Calculated properties

Calculations on BaCaSnSb2 [Cmc2_1] with r2SCAN+rVV10 yield a Ba 5p electron count per atom (filled states) of 6.0, a DOS-weighted average of E − E_VBM over occupied Ba 5p states of -13.63 eV, a Sn 5s electron count per atom (filled states) of 1.8, a DOS-weighted average of E − E_VBM over occupied Sn 5s states of -6.61 eV, a Sn 5p electron count per atom (filled states) of 2.5 and a Sb 5s electron count per atom (filled states) of 1.7.
With DFT (r2SCAN), we obtain for K2CeSi3O9 [P6_3/m] a K 3p electron count per atom (filled states) of 6.0, a DOS-weighted average of E − E_VBM over occupied K 3p states of -11.46 eV, a Ce 5d electron count per atom (filled states) of 1.4, a DOS-weighted average of E − E_VBM over occupied Ce 5d states of -2.70 eV, a Ce 4f electron count per atom (filled states) of 0.8 and a DOS-weighted average of E − E_VBM over occupied Ce 4f states of -1.22 eV.
With r2SCAN+rVV10, we obtain for C18H4F10N2O [P1] a C 2p electron count per atom (filled states) of 2.4, a DOS-weighted average of E − E_VBM over occupied C 2p states of -5.98 eV, a H 1s electron count per atom (filled states) of 0.7, a DOS-weighted average of E − E_VBM over occupied H 1s states of -6.78 eV, an O 2p electron count per atom (filled states) of 4.1 and a DOS-weighted average of E − E_VBM over occupied O 2p states of -5.95 eV.
Calculations on ordered EuCd0.5Zn0.5 [P4/mmm] with DFT (r2SCAN) yield a Eu 5d electron count per atom (filled states) of 2.0, a band center ε_5d − EF of occupied Eu states of -1.71 eV, a Eu 4f electron count per atom (filled states) of 6.9, a band center ε_4f − EF of occupied Eu states of -0.44 eV, a Cd 4d electron count per atom (filled states) of 9.9 and a band center ε_4d − EF of occupied Cd states of -8.95 eV.
Calculations on Mn(C4H4N2)2(SeCN)2 [C2/m] with r2SCAN+rVV10 yield a H 1s electron count per atom (filled states) of 0.6, a DOS-weighted average of E − E_VBM over occupied H 1s states of -7.26 eV, a Se 4p electron count per atom (filled states) of 4.3 and a DOS-weighted average of E − E_VBM over occupied Se 4p states of -2.01 eV.
With DFT (r2SCAN), we obtain for Au5Si [P1] an Au 5d electron count per atom (filled states) of 9.7, a band center ε_5d − EF of occupied Au states of -4.68 eV, a Si 3p electron count per atom (filled states) of 3.1 and a band center ε_3p − EF of occupied Si states of -4.66 eV.
With DFT (r2SCAN), we obtain for Ti3Mo3Ga2 [R32] a Ti 3d electron count per atom (filled states) of 2.8, a band center ε_3d − EF of occupied Ti states of -1.66 eV, a Mo 4d electron count per atom (filled states) of 5.4, a band center ε_4d − EF of occupied Mo states of -1.89 eV, a Ga 4s electron count per atom (filled states) of 1.1 and a band center ε_4s − EF of occupied Ga states of -7.16 eV.
With DFT (r2SCAN), we obtain for La2Cu2Al [Immm] an Al 3p electron count per atom (filled states) of 2.5 and a band center ε_3p − EF of occupied Al states of -1.98 eV.
With r2SCAN+rVV10, we obtain for Rb2KTlBr4 [P2/m] a Tl 6p electron count per atom (filled states) of 0.8, a Br 4p electron count per atom (filled states) of 5.7 and a DOS-weighted average of E − E_VBM over occupied Br 4p states of -1.21 eV.
With DFT (r2SCAN), we obtain for Zn7Ga4Al [P-3m1] a Zn 3d electron count per atom (filled states) of 10, a band center ε_3d − EF of occupied Zn states of -7.93 eV, a Ga 4s electron count per atom (filled states) of 1.4, a band center ε_4s − EF of occupied Ga states of -6.07 eV, a Ga 4p electron count per atom (filled states) of 2.6 and a band center ε_4p − EF of occupied Ga states of -4.49 eV.
Calculations on Y4Ni2In5 [P2/m] with DFT (r2SCAN) yield an In 5p electron count per atom (filled states) of 2.1 and a band center ε_5p − EF of occupied In states of -2.35 eV.
Calculations on CrNi12Sb3 [P4/mmm] with DFT (r2SCAN) yield a Sb 5p electron count per atom (filled states) of 3.6 and a band center ε_5p − EF of occupied Sb states of -5.49 eV.
With r2SCAN+rVV10, we obtain for Cs2Sn2O3 [Pnma] a Cs 5p electron count per atom (filled states) of 5.9, a DOS-weighted average of E − E_VBM over occupied Cs 5p states of -8.26 eV, a Sn 5s electron count per atom (filled states) of 1.3, a DOS-weighted average of E − E_VBM over occupied Sn 5s states of -4.37 eV, a Sn 5p electron count per atom (filled states) of 1.5 and a DOS-weighted average of E − E_VBM over occupied Sn 5p states of -2.32 eV.
With r2SCAN+rVV10, we obtain for Pt(NH3)2(OH)2Cl2 [P2_1/m] a N 2p electron count per atom (filled states) of 4.2, a DOS-weighted average of E − E_VBM over occupied N 2p states of -6.17 eV, a H 1s electron count per atom (filled states) of 0.4, a DOS-weighted average of E − E_VBM over occupied H 1s states of -6.73 eV, a Pt 5d electron count per atom (filled states) of 7.8 and a DOS-weighted average of E − E_VBM over occupied Pt 5d states of -3.33 eV.
Calculations on Zr3Rh2Si3 [Cmcm] with DFT (r2SCAN) yield a Zr 4d electron count per atom (filled states) of 3.1, a band center ε_4d − EF of occupied Zr states of -2.15 eV, a Rh 4d electron count per atom (filled states) of 8.3, a band center ε_4d − EF of occupied Rh states of -3.23 eV, a Si 3p electron count per atom (filled states) of 2.9 and a band center ε_3p − EF of occupied Si states of -3.49 eV.
Calculations on Rb2Mg5Pb3 [I4/mmm] with DFT (r2SCAN) yield a Rb 4p electron count per atom (filled states) of 6.0, a band center ε_4p − EF of occupied Rb states of -12.83 eV, a Pb 6s electron count per atom (filled states) of 1.8, a band center ε_6s − EF of occupied Pb states of -8.74 eV, a Pb 6p electron count per atom (filled states) of 4.2 and a band center ε_6p − EF of occupied Pb states of -1.95 eV.
Calculations on TiNi12Sn3 [P4/mmm] with DFT (r2SCAN) yield a Sn 5p electron count per atom (filled states) of 3.0 and a band center ε_5p − EF of occupied Sn states of -4.58 eV.
With DFT (r2SCAN), we obtain for CrCo [Cm] a Cr 3d electron count per atom (filled states) of 5.2, a band center ε_3d − EF of occupied Cr states of -2.14 eV, a Co 3d electron count per atom (filled states) of 7.7 and a band center ε_3d − EF of occupied Co states of -2.73 eV.
With DFT (r2SCAN), we obtain for Y3Au4Al2 [Amm2] an Y 4d electron count per atom (filled states) of 2.1, a band center ε_4d − EF of occupied Y states of -2.65 eV, an Au 5d electron count per atom (filled states) of 9.5, a band center ε_5d − EF of occupied Au states of -5.25 eV, an Al 3p electron count per atom (filled states) of 2.5 and a band center ε_3p − EF of occupied Al states of -2.96 eV.
With r2SCAN+rVV10, we obtain for K2UZr2Se6 [C2/m] a Se 4p electron count per atom (filled states) of 4.7 and a band center ε_4p − EF of occupied Se states of -3.77 eV.
With DFT (r2SCAN), we obtain for BaNb2F11 [Ibam] a Ba 5p electron count per atom (filled states) of 5.9, a band center ε_5p − EF of occupied Ba states of -13.07 eV, a Nb 4d electron count per atom (filled states) of 2.3, a band center ε_4d − EF of occupied Nb states of -7.40 eV, a F 2p electron count per atom (filled states) of 5.5 and a band center ε_2p − EF of occupied F states of -6.64 eV.
Calculations on La6Al2Ge [P-62m] with DFT (r2SCAN) yield a Ge 4s electron count per atom (filled states) of 1.3, a band center ε_4s − EF of occupied Ge states of -8.03 eV, a Ge 4p electron count per atom (filled states) of 2.9 and a band center ε_4p − EF of occupied Ge states of -1.94 eV.
With DFT (r2SCAN), we obtain for HfTiAs [Pnma] an As 4p electron count per atom (filled states) of 3.8 and a band center ε_4p − EF of occupied As states of -4.35 eV.
With DFT (r2SCAN), we obtain for MnRhGe [P63/mmc] a Ge 4p electron count per atom (filled states) of 3.0 and a band center ε_4p − EF of occupied Ge states of -4.31 eV.